Computed values

r2SCAN with HSE06 band edges run on Sn5W8O22 (P63/m, hexagonal), carbon-on-oxygen substitution (C_O), 12i site, fractional coordinates 0.13, 0.72, 0.0, growth regime where this defect forms most readily finished: formation energy ΔEf with the Fermi level at the center of the bandgap = 3.91 eV
r2SCAN+rVV10 with HSE06 band edges run on GeSi2As3 (C2/m), Sn on As's site, site 4i at 0.34 0 0.95, in the growth that favours it most finished: formation energy ΔEf with the Fermi level at the center of the bandgap = 0.79 eV
r2SCAN with HSE06 band edges run on CdSbS2Cl (Pnma, orthorhombic), antisite chlorine on the sulfur sublattice (Cl_S), Wyckoff 4c, x = 0.24, y = 0.25, z = 0.33, in the chemical potential limit that most favors the defect finished: formation energy ΔEf with the Fermi level at the center of the bandgap = 0.20 eV
r2SCAN with HSE06 band edges run on Sr3CaHf4O12 (Pm, monoclinic), nitrogen-on-oxygen substitution (N_O), Wyckoff 2c, x = 0.71, y = 0.29, z = 0.69, in the chemical potential limit that most favors the defect (remark: further charges may be stable) finished: formation energy ΔEf with the Fermi level at the center of the bandgap = 1.44 eV
r2SCAN with HSE06 band edges run on silver cobalt oxide (AgCoO2) (P63/mmc, hexagonal), oxygen self-interstitial (O_i), growth conditions most conducive to defect formation (remark: further charges may be stable) finished: formation energy ΔEf with the Fermi level at the center of the bandgap = 3.49 eV
r2SCAN with HSE06 band edges run on Li6Ho(BO3)3 (P21/c, monoclinic), oxygen monovacancy (V_O), 4e position (0.41, 0.55, 0.32), grown under conditions most conducive to this defect finished: formation energy ΔEf with the Fermi level at the center of the bandgap = 1.81 eV
r2SCAN with HSE06 band edges run on iridium diphosphide (IrP2) (P21/c, monoclinic), oxygen-on-phosphorus substitution (O_P), 4e position (0.34, 0.62, 0.13), grown under conditions most conducive to this defect (remark: further charges may be stable) finished: formation energy ΔEf with the Fermi level at the center of the bandgap = 1.64 eV
r2SCAN with HSE06 band edges run on rutile GeO2 (P42/mnm), N on O's site, in the growth that favours it most finished: formation energy ΔEf with the Fermi level at the center of the bandgap = 2.59 eV